Computed values

* Co₃Cu₂AgSn₂ in Pmm2: GGA-PBEsol (remark: another spin order may be lower) net moment per formula unit 3.02 μB
* SrGaZrN₃ in R3m: r²SCAN+rVV10 net moment per formula unit 0.00 μB
* Sr₂TiFeO₆ in Fm-3m: GGA-PBEsol (remark: other calculations of this phase find no net moment) net moment per formula unit 2.0 μB
* CrIBr₂ in P1: r²SCAN+rVV10 net moment per formula unit 3.0 μB
* Ba5V5O14 in P-3m1: GGA-PBEsol net moment per formula unit 5.00 μB
* Li2ScAl in Fm-3m: r²SCAN net moment per formula unit 0.00 μB
* KAl₈SnBi₂Sb₇ in R3m: r²SCAN net moment per formula unit 0.00 μB
* Li₂MnO₃ in Cmc2₁: r²SCAN+U (remark: the magnetic order is undecided) net moment per formula unit 3.0 μB
* Rh₃Co in P6₃/mmc: r²SCAN net moment per formula unit 3.81 μB
* Ir₄SiTe₇ in R3: r²SCAN net moment per formula unit 0.00 μB
* YFe₂NiGa₄ in R-3m: GGA-PBEsol (remark: doubtful: two programs disagree under PBEsol) net moment per formula unit 0.48 μB
* Mg₂Hg in Pnma: r²SCAN+rVV10 net moment per formula unit 0.00 μB